Simulation summary

1T-germanium diiodide; r2SCAN+rVV10; shear elastic modulus: 10.6 GPa; tensile modulus: 26.6 GPa; ν: 0.26; density: 5.09 g/cc; bulk modulus: 17.2 GPa; universal elastic anisotropy index: 1.6
tetragonal Pd₅InAs(001) surface (space group #123), terminated by half a plane of As over 2 Pd; r²SCAN; electron work function: 5.17 eV
tetragonal Sr₅SSe₄ (space group #139), pressure: 4 GPa; GGA-PBEsol; static dielectric constant: 10.6
trigonal W₂Ta₂S₇Se (space group #156); r2SCAN+D3(BJ) (remark: without LO-TO splitting); ω_max(Γ): 422 cm^-1
monoclinic Pd₅P₂ (space group #15); r²SCAN; elastic tensor component C11: 227 GPa; elastic tensor component C12: 119 GPa; elastic tensor component C13: 122 GPa; elastic tensor component C22: 192 GPa; elastic tensor component C23: 159 GPa; elastic tensor component C33: 176 GPa
orthorhombic Rb₂Pt₃Te₄ (space group #69); r2SCAN+rVV10; n(Rb 4p) per atom summed over filled states: 6.0; VBM-referenced center of mass of the occupied Rb 4p partial DOS: -12.06 eV; n(Pt 5d) per atom summed over filled states: 9.1; VBM-referenced center of mass of the occupied Pt 5d partial DOS: -2.88 eV; n(Te 5s) per atom summed over filled states: 1.8; VBM-referenced center of mass of the occupied Te 5s partial DOS: -11.66 eV
Y2ZnGa3 (space group P3m1), (11-20) surface, 8.7 Å film; r²SCAN; surface energy: 1.31 J/m²
grattarolaite (Fe₃O₃(PO₄)) (space group #160); r2SCAN+U; electron band mass: 26.00 m_e
X2-Sc2SiO5 (space group C2/c), -0.75% biaxial strain in the (001) plane; HSE; theoretical minimum direct band gap: 6.484 eV
tetragonal Sc₃NbRh₄ (space group #123); r²SCAN; PDOS(EF) of scandium 3d orbitals per eV per atom of Sc: 0.26; PDOS(EF) of niobium 4d orbitals per eV per atom of Nb: 1.66; PDOS(EF) of rhodium 4d orbitals per eV per atom of Rh: 0.44
rhombohedral barium hexafluorozirconate (BaZrF₆) (space group #148); r²SCAN; bandgap (r2SCAN, SOC not included): 7.42 eV
amorphous SiO₂/HfO₂ gate stack with 50% In–50% P oxide dipole layer; r²SCAN (remark: a learned potential made the glass); extra thickness: 3.19 Å; ΔE per cation vs. crystalline oxide: -0.371 eV
tetragonal La₂Pd₃GaSi₄ (space group #115); r²SCAN; optical reflectivity R at 450 nm: 48 %; optical reflectivity R at 550 nm: 51 %; optical reflectivity R at 633 nm: 47 %; optical reflectivity R at 650 nm: 48 %
orthorhombic LiVPO₄ (space group #63), absolute temperature 300 K; r2SCAN+U; phononic part of the thermal conductivity for heat flow along the crystallographic a axis: 16 W/m·K; lattice contribution to the b-axis thermal conductivity: 14 W/m·K; lattice thermal conductivity along the c axis: 16 W/m·K
tetragonal Cu₃Al₃SiSe₈ (space group #81); PET-OMat-S (machine-learned potential); volume per atom: 22.9 Å^3/atom
cubic RuIrCuSi (space group #216); r²SCAN; CIELAB lightness L*: 73; CIELAB red-green coordinate a*: 3; CIELAB b*: -5; CIELAB chroma C*: 5
monoclinic K₃BiSc₂Se₆ (space group #12); r2SCAN with spin–orbit coupling; energy separation of the spin-split valence bands: 0.00 meV; valence-band linear Rashba/Dresselhaus spin-splitting coefficient: 0.00 eV Å; magnitude of the conduction-band spin splitting: 0.00 meV; spin-splitting parameter α of the conduction band: 0.00 eV Å
alpha-molybdenum monoboride; r²SCAN; lowest optical-branch frequency at the BZ center (negative for an imaginary mode): 163.4 cm^-1
monoclinic VW₃Mo₆ (space group #11); r²SCAN; Drude plasma frequency: 6.99 eV; Fermi velocity vF (rms): 7.93 ×10⁵ m/s; figure of merit ρ0λ: 8.31 ×10⁻¹⁶ Ω m²; minimum plasma energy ħω_p: 6.95 eV; largest principal plasma frequency: 7.04 eV; product of resistivity and electron mean free path along the most favourable axis: 7.79 ×10⁻¹⁶ Ω m²
orthorhombic CsAgCmSe₃ (space group #63); r2SCAN+rVV10; avg. Bader charge (Cs): 0.80 e; avg. Bader charge (Ag): 0.22 e; mean net atomic charge of curium from Bader analysis: 1.74 e; avg. Bader charge (Se): -0.92 e
trigonal Sr₃Te₂S (space group #164), conduction electrons; r2SCAN with spin–orbit coupling; thermoelectric power (TEP) at 600 K with doping of 1e+18 per cubic centimetre: -579 μV K⁻¹; thermoelectric power (TEP) at 600 K with doping of 1e+19 per cubic centimetre: -382 μV K⁻¹; thermoelectric power (TEP) at 600 K with doping of 1e+20 per cubic centimetre: -194 μV K⁻¹; thermoelectric power (TEP) at 600 K with doping of 1e+21 per cubic centimetre: -57 μV K⁻¹
orthorhombic Li₂SrPH (space group #63); r²SCAN; ΔE_hull: 11 meV per atom; E_coh per atom: 3.01 eV atom⁻¹; density: 2.73 g/cc
hexagonal La₃AuGeS₇ (space group #173); r²SCAN; average atomic basin volume of lanthanum from Bader analysis: 20.9 Å^3; average atomic basin volume of gold from Bader analysis: 20.1 Å^3; average atomic basin volume of germanium from Bader analysis: 12.1 Å^3; average atomic basin volume of sulfur from Bader analysis: 26.6 Å^3
orthorhombic W₂Cu₃Pt₉Ni₂ (space group #42); GGA-PBEsol; mean separation ⟨d⟩ between copper and its 12 closest neighbors: 2.692 Å
monoclinic NaLiAc₂Te₄ (space group #10); r2SCAN+rVV10; main component Vzz of the EFG tensor at Na: 0.116 ×10²¹ V/m²; EFG asymmetry parameter η at the Na site: 0.13; absolute value of the nuclear quadrupole coupling constant of sodium: 0.291 MHz; highest-frequency Na NQR line: 0.146 MHz; main component Vzz of the EFG tensor at Li: 0.012 ×10²¹ V/m²; EFG asymmetry parameter η at the Li site: 0.11
monoclinic Fe₄GeO₈ (space group #12); r2SCAN+U; incompressibility: 164 GPa
monoclinic K₄BiNp₃O₁₂ (space group #12); r²SCAN; electron band mass: 5.60 m_e
cubic CrGa (space group #198); r²SCAN (remark: not the ground state; doubtful); E_form: 0.38 eV atom⁻¹
monoclinic ScTa₅Nb₁₀C₈ (space group #8), dopants on mutually distant sites; CHGNet 0.3.0 (machine-learned potential); pair interaction energy E_int (negative values indicate attraction): 0.007 eV
tetragonal BeZn₄STe₄ (space group #82); GGA-PBEsol (remark: without LO-TO splitting); ω_max(Γ): 454 cm^-1
orthorhombic CsCeCuS₃ (space group #63), absolute temperature 300 K; r2SCAN+rVV10; lattice thermal conductivity: 2.3 W/m·K; monoisotopic lattice thermal conductivity: 2.3 W/m·K; κ_lat (grain size 100 nm): 1.8 W/m·K; thermal diffusivity α (lattice only): 1.6 mm²/s; CV per unit volume: 1.47 MJ/(m³ K); heat-capacity-weighted mean anharmonic linewidth relative to frequency (%): 2.4
wurtzite beryllia (space group #186), structure relaxed at the r²SCAN level; G0W0 from r2SCAN; theoretical min. direct gap: 11.18 eV [observed: band gap = 10.59 eV (wurtzite)]